DFT results

CoPt₅Cu₆ (P-62m) / PBEsol (remark: another spin order may be lower) / total spin moment per formula unit 1.70 μB
RbAgH2 (Immm) / r2SCAN / total spin moment per formula unit 0.00 μB
Ni₃Rh₂ (Immm) / r2SCAN / total spin moment per formula unit 4.44 μB
CrB₂ (chromium diboride) (P6₃/mmc) / r2SCAN (remark: the magnetic order is undecided) / total spin moment per formula unit 0.00 μB
Mn5HgS2Te4 (P3m1) / PBEsol (remark: not the ground state) / total spin moment per formula unit 24.20 μB
cubic hafnium tungstate / PBEsol / total spin moment per formula unit 0.00 μB
FrOsF₆ (R-3m) / mBJ (remark: other calculations of this phase find no net moment) / total spin moment per formula unit 3.00 μB
La3Co2B2N3 (I4/mmm) / r2SCAN / total spin moment per formula unit 0.00 μB
ErMnO₃ (erbium manganite) (Pnma) / PBEsol / total spin moment per formula unit 6.23 μB
TiNb₂C₂ (R-3m) / r2SCAN+rVV10 / total spin moment per formula unit 0.00 μB
AlVO₄ (aluminum vanadate) (P3₁21) / r2SCAN / total spin moment per formula unit 0.00 μB
K₃MoO₅ (P2₁/c) / r2SCAN+U (remark: the magnetic order is undecided) / total spin moment per formula unit 1.00 μB